DFT results

According to DFT-HSE06, Co3InN [Pm-3m] has a total spin moment per formula unit of 3.19 μB.
According to PBE+U, orthorhombic Ba$_2$CoGaO$_5$ [Ima2] (remark: another spin order may be lower) has a total spin moment per formula unit of 3.20 μB.